DFT results

compound	symmetry	theory	result
MnTi2S6	C2/m	r2SCAN+rVV10	field gradient Vzz (Mn) -1.59 ×10²¹ V/m²; field gradient's asymmetry (Mn) 0.80; quadrupole coupling size (Mn) 12.7 MHz; highest NQR line (Mn) 3.46 MHz; field gradient Vzz (Ti) -1.50 ×10²¹ V/m²; field gradient's asymmetry (Ti) 0.17
FrHg3F7 (francium mercury fluoride)	C2/m	r2SCAN	field gradient Vzz (Fr) -29.2 ×10²¹ V/m²; field gradient's asymmetry (Fr) 0.75
ordered AuIn0.5Al0.5	R-3m	r2SCAN	field gradient Vzz (In) -6.81 ×10²¹ V/m²; field gradient's asymmetry (In) 0.00; quadrupole coupling size (In) 127 MHz; highest NQR line (In) 21.2 MHz; field gradient Vzz (Al) -1.81 ×10²¹ V/m²; field gradient's asymmetry (Al) 0.00
Y3CoSi2 (yttrium cobalt silicide)	Pnma	r2SCAN	field gradient Vzz (Co) 6.01 ×10²¹ V/m²; field gradient's asymmetry (Co) 0.57; quadrupole coupling size (Co) 61.1 MHz; highest NQR line (Co) 12.6 MHz
Sc3MgCo intermetallic	P21/m	r2SCAN	field gradient Vzz (Mg) 0.18 ×10²¹ V/m²; field gradient's asymmetry (Mg) 0.63; quadrupole coupling size (Mg) 0.887 MHz; highest NQR line (Mg) 0.250 MHz; field gradient Vzz (Co) -5.21 ×10²¹ V/m²; field gradient's asymmetry (Co) 0.57
KPu2F6 (potassium plutonium fluoride)	I4/mmm	r2SCAN+U	field gradient Vzz (K) -1.73 ×10²¹ V/m²; field gradient's asymmetry (K) 0.12; quadrupole coupling size (K) 2.52 MHz; highest NQR line (K) 1.27 MHz
CaAuZn intermetallic	Pnma	r2SCAN	field gradient Vzz (Ca) 0.79 ×10²¹ V/m²; field gradient's asymmetry (Ca) 0.15; quadrupole coupling size (Ca) 0.782 MHz; highest NQR line (Ca) 0.167 MHz; field gradient Vzz (Zn) 2.76 ×10²¹ V/m²; field gradient's asymmetry (Zn) 0.45
RbTlNiBr6 (rubidium thallium nickel bromide)	P312	r2SCAN+U+rVV10	field gradient Vzz (Rb) -2.88 ×10²¹ V/m²; field gradient's asymmetry (Rb) 0.00; quadrupole coupling size (Rb) 9.28 MHz; highest NQR line (Rb) 4.64 MHz; field gradient Vzz (Tl) 2.33 ×10²¹ V/m²; field gradient's asymmetry (Tl) 0.00
ScZr3Sn2	P-4m2	r2SCAN	field gradient Vzz (Sc) -0.54 ×10²¹ V/m²; field gradient's asymmetry (Sc) 0.00; quadrupole coupling size (Sc) 2.85 MHz; highest NQR line (Sc) 0.611 MHz; field gradient Vzz (Sn) -3.43 ×10²¹ V/m²; field gradient's asymmetry (Sn) 0.15
CsPt(HF2)F4	C2	r2SCAN	field gradient Vzz (Cs) -2.69 ×10²¹ V/m²; field gradient's asymmetry (Cs) 0.96; quadrupole coupling size (Cs) 0.223 MHz; highest NQR line (Cs) 0.043 MHz; field gradient Vzz (H) 0.79 ×10²¹ V/m²; field gradient's asymmetry (H) 0.11
YMn3Ge2 (yttrium manganese germanide)	C2/m	r2SCAN	field gradient Vzz (Y) -1.73 ×10²¹ V/m²; field gradient's asymmetry (Y) 0.87
OPSc2	R-3m	r2SCAN	field gradient Vzz (Sc) 1.18 ×10²¹ V/m²; field gradient's asymmetry (Sc) 0.00; quadrupole coupling size (Sc) 6.28 MHz; highest NQR line (Sc) 1.35 MHz; field gradient Vzz (P) 0.76 ×10²¹ V/m²; field gradient's asymmetry (P) 0.00
CaVF4 (calcium vanadium fluoride)	I41md	r2SCAN+U	field gradient Vzz (Ca) 3.52 ×10²¹ V/m²; field gradient's asymmetry (Ca) 0.03; quadrupole coupling size (Ca) 3.47 MHz; highest NQR line (Ca) 0.744 MHz; field gradient Vzz (V) -0.71 ×10²¹ V/m²; field gradient's asymmetry (V) 0.10
KAg3F4	Pm-3n	r2SCAN	field gradient Vzz (K) 0.00 ×10²¹ V/m²; field gradient Vzz (Ag) 21.4 ×10²¹ V/m²; field gradient's asymmetry (Ag) 0.00; field gradient Vzz (F) -5.59 ×10²¹ V/m²; field gradient's asymmetry (F) 0.00
BaAu2Al2 intermetallic	I4/mmm	r2SCAN	field gradient Vzz (Ba) -5.62 ×10²¹ V/m²; field gradient's asymmetry (Ba) 0.00; quadrupole coupling size (Ba) 32.1 MHz; highest NQR line (Ba) 16.0 MHz; field gradient Vzz (Al) 0.71 ×10²¹ V/m²; field gradient's asymmetry (Al) 0.00
LaSc2Ge4	Immm	r2SCAN	field gradient Vzz (La) 3.89 ×10²¹ V/m²; field gradient's asymmetry (La) 0.93; quadrupole coupling size (La) 19.4 MHz; highest NQR line (La) 3.77 MHz; field gradient Vzz (Sc) -0.09 ×10²¹ V/m²; field gradient's asymmetry (Sc) 0.10